Simulation summary

Compound	Space group	lab value	Method	Remark	Result
Rb2PbCoF6	C2/m	-	HSE	-	sizes of the largest moments within atomic spheres (Co) 2.65 μB
C₄H₈CuO₆	P1̄	-	HSE	-	sizes of the largest moments within atomic spheres (Cu) 0.75 μB
NaMo2(PO4)3	C2	-	HSE	-	sizes of the largest moments within atomic spheres (Mo) 1.09 μB
NiLi₂Cl₄	Cmmm	-	HSE	-	sizes of the largest moments within atomic spheres (Ni) 1.69 μB
V₂O₅H₂	C2/m	-	HSE	-	sizes of the largest moments within atomic spheres (V) 0.78 μB
FeAcSbO₆	P3̄1c	-	HSE	-	sizes of the largest moments within atomic spheres (Fe) 3.37 μB; sizes of the largest moments within atomic spheres (O) 0.11 μB
C₁₂H₁₄Cu₃N₁₆O₆	P1̄	-	HSE	-	sizes of the largest moments within atomic spheres (Cu) 0.74 μB
NaBaFeAmO6	F-43m	-	HSE	-	sizes of the largest moments within atomic spheres (Fe) 3.85 μB; sizes of the largest moments within atomic spheres (Am) 3.68 μB; sizes of the largest moments within atomic spheres (O) 0.12 μB
rutile nickelous fluoride	-	ordered moment = 2 μB (rutile, for Ni)	HSE	-	sizes of the largest moments within atomic spheres (Ni) 1.76 μB
Co₂NiSiO₄	Cm	-	HSE	-	sizes of the largest moments within atomic spheres (Co) 2.41 μB; sizes of the largest moments within atomic spheres (Ni) 0.89 μB
MgCuGeO₄	Imma	-	HSE	-	sizes of the largest moments within atomic spheres (Cu) 0.75 μB; sizes of the largest moments within atomic spheres (O) 0.12 μB
Cu(C₃H₄O₃N)₂·2H₂O	P1̄	-	HSE	-	sizes of the largest moments within atomic spheres (Cu) 0.76 μB
RhNiCa₂O₆	C2/m	-	HSE	-	sizes of the largest moments within atomic spheres (Ni) 1.64 μB; sizes of the largest moments within atomic spheres (Rh) 1.30 μB; sizes of the largest moments within atomic spheres (O) 0.22 μB
Ni₅O₈	Imm2	-	HSE	-	sizes of the largest moments within atomic spheres (Ni) 1.68 μB; sizes of the largest moments within atomic spheres (O) 0.13 μB
FeK₆Br₈	I4/mmm	-	HSE	-	sizes of the largest moments within atomic spheres (Fe) 3.69 μB
Mn₂AgCs₃Cl₉	P3̄m1	-	HSE	-	sizes of the largest moments within atomic spheres (Mn) 4.32 μB; sizes of the largest moments within atomic spheres (Ag) 0.17 μB
Mo₂FeCsO₈	P3̄	-	HSE	-	sizes of the largest moments within atomic spheres (Fe) 4.08 μB
Ni₂CuSbO₆	R3	-	HSE	-	sizes of the largest moments within atomic spheres (Ni) 1.70 μB; sizes of the largest moments within atomic spheres (Cu) 1.06 μB; sizes of the largest moments within atomic spheres (O) 0.18 μB
UCaF₆	Fm3̄m	-	HSE	-	sizes of the largest moments within atomic spheres (U) 1.67 μB
Na4AlCr3O8	R-3m	-	HSE	-	sizes of the largest moments within atomic spheres (Cr) 2.47 μB
CoK₃Rb₃F₈	R3̄m	-	HSE	-	sizes of the largest moments within atomic spheres (Co) 2.68 μB
AuAgF₃	Pmmn	-	HSE	-	sizes of the largest moments within atomic spheres (Au) 0.43 μB
ZnMnCl4	P2/m	-	HSE	-	sizes of the largest moments within atomic spheres (Mn) 4.49 μB
PdNiZnO₄	Imma	-	HSE	-	sizes of the largest moments within atomic spheres (Ni) 1.70 μB
MoO(HSO4)(SO4)	P21/c	-	HSE	-	sizes of the largest moments within atomic spheres (Mo) 0.41 μB
Mn₃MgCu₂O₈	P4₃32	-	HSE	-	sizes of the largest moments within atomic spheres (Mn) 2.85 μB; sizes of the largest moments within atomic spheres (Cu) 0.18 μB
C₁₁H₁₀CuN₄O₅	P1̄	-	HSE	-	sizes of the largest moments within atomic spheres (Cu) 0.73 μB
MnAgCaCl₆	P3̄1c	-	HSE	-	sizes of the largest moments within atomic spheres (Mn) 4.18 μB; sizes of the largest moments within atomic spheres (Ag) 0.17 μB
FrCrC₂O₆	R3̄	-	HSE	-	sizes of the largest moments within atomic spheres (Cr) 2.49 μB
UPmBa₂O₆	Fm3̄m	-	HSE	4f moments left out	sizes of the largest moments within atomic spheres (U) 0.87 μB
Ir₄NiCa₁₅O₂₄	P2	-	HSE	-	sizes of the largest moments within atomic spheres (Ni) 1.69 μB; sizes of the largest moments within atomic spheres (Ir) 0.50 μB
U₃NiO₁₀	P1̄	-	HSE	-	sizes of the largest moments within atomic spheres (Ni) 1.71 μB